DFT results

HSE gives AlInBP3 (Pmn2_1) (remark: doubtful: it includes the strain energy of another functional's geometry) a heat of formation of -0.29 eV/atom.
r2SCAN+rVV10 predicts that SnPuCsSe3 (P2_1/m) has a heat of formation of -1.36 eV/atom.
r2SCAN+U gives Pu3BaRb2O12 (P-1) a heat of formation of -2.53 eV/atom.
mBEEF predicts that YSeF (yttrium selenide fluoride) (P4/nmm) has a heat of formation of -3.09 eV/atom.
r2SCAN+rVV10 gives Rb2Ag2ZrSeS3 (P1) a heat of formation of -1.17 eV/atom.
r²SCAN predicts that RhPdIn2 (P4/mmm) (P4/mmm order with 67% unlike pairs) has a heat of formation of -0.52 eV/atom.
r²SCAN gives CuNi5 (Cmmm) a heat of formation of 0.04 eV/atom.
revPBE+D3 gives orthorhombic CuGeO3 (Pmma) a heat of formation of -1.05 eV/atom.
r²SCAN gives MgAg12Zn6 (R-3) a heat of formation of -0.04 eV/atom.
GGA-PBEsol gives Ti5Si (Cmmm) (remark: doubtful: it relaxed to a cell whose proportions differ from the given one's by over 8%) a heat of formation of -0.31 eV/atom.
DFT-LDA gives ordered K0.5Na0.5GaSi (P4mm) a heat of formation of -0.06 eV/atom.
HSE predicts that SnCu2Se2S (Cc) has a heat of formation of -0.41 eV/atom.